AlB3As2P2 [Fmm2, No. 42] by r2SCAN → cell volume V 471.9 Å³, number of formula units Z 4